DFT results

| Compound | Space group | Functional | Result |
|---|---|---|---|
| orthorhombic Mg2PbO4 | Imma, no. 74 | r²SCAN | volume of the conventional unit cell (Z = 4) 344.7 Å³ |
| monoclinic FeBrCl | P2/m, no. 10 | r²SCAN+rVV10 | volume of the conventional unit cell 138.8 Å³; number of formula units Z 2 |
| CdAlPd2 | Fm-3m | r²SCAN | volume of the conventional unit cell (Z = 4) 250.0 Å³ |
| rhombohedral SbBN2 | R3, no. 146 | MACE-MPA-0+D3(BJ) (machine-learned potential) | volume of the conventional unit cell (hexagonal axes) 549.8 Å³; number of formula units Z 9 |
| cubic NpCeRb2O6 | Fm-3m, no. 225 | r²SCAN+U | volume of the conventional unit cell 651.6 Å³; number of formula units Z 4 |
| ZrSiO4 | P321 | SevenNet-0 (machine-learned potential) | volume of the conventional unit cell 248.0 Å³; number of formula units Z 2 |
| BaBi2S4 | P-6 | r²SCAN+rVV10 | volume of the conventional unit cell 1696 Å³; number of atoms in the cell 63 |
| orthorhombic IrRh5Ti2 | Pbam, no. 55 | r²SCAN | volume of the conventional unit cell (16 atoms) 224.0 Å³ |
| orthorhombic Hf2ON2 | Iba2, no. 45 | r²SCAN | volume of the conventional unit cell (80 atoms) 1014 Å³ |
| rhombohedral ordered Sc0.4In0.4Al0.2N | R3m, no. 160 | r²SCAN | volume of the conventional unit cell (hexagonal axes, 30 atoms) 339.2 Å³; volume per atom 11.31 Å³ |
| trigonal ordered Ga0.5Al1.5NP | P3m1, no. 156 | PBEsol | volume of the conventional unit cell (8 atoms) 122.1 Å³ |
| α-MnAs | P63/mmc | PBE | volume of the conventional unit cell (Z = 2) 64.14 Å³ |
| tetragonal NbNiLiO4 | P4_122, no. 91 | r²SCAN+U | volume of the conventional unit cell 309.1 Å³; number of formula units Z 4 |
| trigonal PbSiN2 | P3m1, no. 156 | MACE-MPA-0+D3(BJ) (machine-learned potential) | volume of the conventional unit cell (4 atoms) 63.47 Å³ |
| orthorhombic Sn7Gd3 | Cmmm, no. 65 | r²SCAN | volume of the conventional unit cell (20 atoms) 527.6 Å³; volume per atom 26.38 Å³ |
| orthorhombic Sn4As3S | Cmmm, no. 65 | SevenNet-0 (machine-learned potential) | volume of the conventional unit cell 392.6 Å³; number of atoms in the cell 16 |
| tetragonal PtPd5 | P4/mmm, no. 123 | PBEsol | volume of the conventional unit cell 87.67 Å³; number of formula units Z 1 |
| orthorhombic Mn2NTe | Cmcm, no. 63 | r²SCAN | volume of the conventional unit cell (Z = 4) 295.2 Å³ |
| SmRh3C | Pm-3m | PBEsol+U | volume of the conventional unit cell 71.75 Å³; number of formula units Z 1 |
| orthorhombic MnZrAs | Pnma, no. 62 | r²SCAN | volume of the conventional unit cell (Z = 4) 198.7 Å³; volume per atom 16.56 Å³ |
| SnPb6Si | P3m1 | optB88-vdW | volume of the conventional unit cell 323.4 Å³; number of formula units Z 1; volume per atom 40.42 Å³ |
| tetragonal CaKAs | P4/nmm, no. 129 | HSE06 | volume of the conventional unit cell (Z = 2) 201.7 Å³ |
| Pt6InGe | I-42m | MACE-MPA-0 (machine-learned potential) | volume of the conventional unit cell 257.9 Å³; number of atoms in the cell 16; volume per atom 16.12 Å³ |
| cubic VFeF6 | Fm-3m, no. 225 | r²SCAN+U | volume of the conventional unit cell (Z = 4) 461.1 Å³; volume per atom 14.41 Å³ |